rev-vdW-DF2 predicts that TiS₅ (Cmcm) has a total magnetic moment of 0.00 μB per formula unit.
r²SCAN+rVV10 gives Cs2MgHfTe4 (C222) a magnetic moment per formula unit of 0.00 μB.
r2SCAN predicts that BaRh₂SnSb (I4mm) has a magnetic moment per formula unit of 0.6 μB.
r2SCAN predicts that Pb₂P₂S₆ (P2₁/c) has a magnetic moment of 0.00 μB/formula unit.
r2SCAN predicts that Ti₃Co₄Zn (R3̄m) has a total spin moment of 2.01 μB/formula unit.
r2SCAN predicts that YMoC₂ (Pnma) has a total magnetic moment per formula unit of 0.00 μB.
r2SCAN gives LaB₂C (Pbam) a total spin moment of 0.00 μB per formula unit.
r²SCAN+rVV10 predicts that CsPd₂AuS₄ (C2/m) has a total spin moment of 0.00 μB/formula unit.
r2SCAN predicts that CaY2HfSe6 (C2/c) has a net magnetic moment of 0.00 μB/formula unit.
r2SCAN predicts that GdAl₂₃TiSi₅O₄₈ (Pm) (remark: the magnetic order is undecided) has a net magnetic moment per f.u. of 7.00 μB.
PBEsol gives AlPO₄ (C2) a net magnetic moment of 0.00 μB/formula unit.
r2SCAN predicts that YbHgSn (P6₃mc) has a total magnetic moment per formula unit of 0.00 μB.
WC gives TbSCl (P4/nmm) (remark: another spin order may be lower) a net magnetic moment of 6.0 μB/formula unit.
r2SCAN gives Y₆CrO₁₂ (R3̄) a net moment per formula unit of 0.00 μB.
r2SCAN gives Y₂Ni₂Ag (Cmmm) a total spin moment per formula unit of 0.00 μB.
r²SCAN+U gives KPuVO₅ (C2/c) a magnetic moment of 4.0 μB/formula unit.
r2SCAN predicts that Pd₉Ni₂Se (P4/mmm) (remark: doubtful; another spin order may be lower) has a magnetic moment of 4.75 μB per formula unit.
PBEsol gives Cr2Ru3Rh3Cd4 (Pmmm) (remark: doubtful; another spin order may be lower) a total spin moment of 0.93 μB/formula unit.
rev-vdW-DF2 predicts that Sr2Sb2Te3 (C2/c) has a net magnetic moment per f.u. of 0.00 μB.
r2SCAN gives PdNi3 (R-3m) a net magnetic moment per f.u. of 2.58 μB.
r2SCAN gives Y₂B₃C₂ (Cmmm) a net magnetic moment of 0.00 μB/formula unit.
r2SCAN gives V₆RuGa (P4/mmm) (remark: the magnetic order is undecided) a net moment per formula unit of 0.26 μB.
r²SCAN+U predicts that FeAl3O6 (R-3) (remark: the magnetic order is undecided) has a net magnetic moment of 5.0 μB per formula unit.
r2SCAN predicts that L12 FePt₃ (remark: not the ground state) has a magnetic moment of 4.75 μB per formula unit.